Calculated properties

Within r²SCAN, intermetallic SrAg₂Zn₅ [No. 71] is found to have a volume of the unit cell (16 atoms) of 307.2 Å³ and a volume per atom of 19.20 Å³. Within optB88-vdW, copper(I) selenide (Cu₂Se) [No. 224] is found to have a volume of the unit cell (6 atoms) of 143.5 Å³. WGe2 [I4/mmm] was studied in optB86b-vdW, where its volume of the unit cell equals 91.18 Å³ and its number of atoms in the cell equals 6. Within MACE-MPA-0 (machine-learned potential), Ga₈P₅N₃ [No. 139] is found to have a volume of the unit cell (Z = 2) of 452.9 Å³. Within r²SCAN, In2Si2O7 [C2/m] is found to have a volume of the unit cell (22 atoms) of 264.7 Å³. Within PBEsol, In2Al2PSb3 [P4mm] is found to have a volume of the unit cell of 194.0 Å³ and a number of formula units Z of 1. LiRh₃O₆ (lithium rhodium oxide) [No. 58] was studied in r²SCAN, where its volume of the unit cell (20 atoms) equals 196.4 Å³ and its volume per atom equals 9.820 Å³. Within r²SCAN, Sr2InTeO6 [P21/c] is found to have a volume of the unit cell (20 atoms) of 279.0 Å³. Within rigid-ion Morse (force field), BaAl₂TiO₆ (barium aluminum titanium oxide) [No. 121] is found to have a volume of the unit cell of 222.6 Å³, a number of formula units Z of 2 and a volume per atom of 11.13 Å³. Within r²SCAN, Ba₂MgF₆ (barium magnesium fluoride) [No. 139] is found to have a volume of the unit cell (Z = 2) of 264.9 Å³ and a volume per atom of 14.72 Å³. YCu₃P (yttrium copper phosphide) [No. 99] was studied in rSCAN, where its volume of the unit cell equals 76.03 Å³ and its number of atoms in the cell equals 5. Li₅Zn₆Sc₃S₁₃ (lithium zinc scandium sulfide) [No. 156] was studied in r²SCAN, where its volume of the unit cell equals 493.6 Å³ and its number of formula units Z equals 1.